Within r2SCAN + spin-orbit coupling, CB electrons in tetragonal BeSnSb2 (I-42d) (remark: The undoped crystal's own electrons and holes change the coefficient by 10 μV/K or more up to 10¹⁹ per cm³ at 300 K, up to 10¹⁹ at 600 K and up to 10²⁰ at 900 K, and the second set's often at heavier doping and lower temperature too. Those values, of which some even have their sign reversed, hang on the gap, and on giving electrons and holes the same relaxation time. r2SCAN usually makes a gap too narrow. HSE06 gives these bands a gap of 0.37 eV) is found to have a S at carrier concentration 1e+18 cm⁻³ and T = 600 K of -7 uV/K, a S at carrier concentration 1e+19 cm⁻³ and T = 600 K of -96 uV/K, a S at carrier concentration 1e+20 cm⁻³ and T = 600 K of -139 uV/K and a S at carrier concentration 1e+21 cm⁻³ and T = 600 K of -66 uV/K.
GdCrI6 (C2) was studied in r2SCAN+U+rVV10, where its mh* at 9° from [101] equals 0.78 mₑ, its mh* at 8° from [10−1] equals 3.0 mₑ and its mh* along b equals 3.5 mₑ.
monoclinic SrP3 (C2/m) was studied in DFT (r2SCAN), where its ratio of bulk to shear moduli (K/G) equals 2.00, its longitudinal elastic wave velocity (vl) equals 5.03 km s⁻¹, its transverse wave speed cT equals 2.76 km s⁻¹, its average speed of sound equals 3.08 km s⁻¹, its Debye temperature TD equals 325 K and its κph,min equals 0.74 W/m·K.
RbNaTcCl6 (P-31c) was studied in r2SCAN+rVV10, where its theoretical band-gap energy equals 2.18 eV.